Ge6SnTe8 (space group R-3) | HSE06 hybrid DFT | calculated band gap: 0.24 eV
tetragonal RbCuMnTe2 (space group I-4m2), +1.2% axial strain in the [001] direction | HSE12s | calculated band gap: 2.01 eV
monoclinic LaY2ScSe4 (space group P2/m) | HSE06 hybrid DFT | calculated band gap: 0.00 eV
orthorhombic Cs5AsS4Cl2 (space group Amm2) | HSE06 hybrid DFT | calculated band gap: 3.41 eV
hexagonal CeAgSn (space group P63mc) | HSE06 hybrid DFT | calculated band gap: 0.00 eV
monoclinic SnVF2 (space group C2/m) | HSE06 hybrid DFT | calculated band gap: 0.00 eV
Li4NI (space group R-3m), on the lattice of Li4NBr | HSE06 hybrid DFT | calculated band gap: 2.56 eV
triclinic CsPb2NpCl8 (space group P-1) | r2SCAN+rVV10 | calculated band gap: 1.64 eV
monoclinic Tl(HF)2(AsF6) (space group C2/m) | r2SCAN meta-GGA | calculated band gap: 5.46 eV
tetragonal Ca2La4Pd3Pt3 (space group I4/mmm) | optB88-vdW | calculated band gap: 0.00 eV
cubic Ba2AlTaO6 (barium aluminum tantalate) (space group Fm-3m) | evGW0 | calculated band gap: 5.99 eV
tetragonal LuCuOS (space group P4/nmm) | r2SCAN meta-GGA | calculated band gap: 1.75 eV
RuIrGeSi (space group Cmmm) | DFT (PBEsol) | calculated band gap: 0.00 eV
orthorhombic UPt2 (space group Cmcm) | r2SCAN meta-GGA | calculated band gap: 0.00 eV; vs measured: UPt2 (phase not stated): band gap 0 eV (a metal, no gap)
triclinic Ti3O4(TeO3)2 (space group P-1) | HSE06 hybrid DFT | calculated band gap: 3.86 eV
orthorhombic CrSI (space group Pmmn) | r2SCAN+rVV10 | calculated band gap: 0.73 eV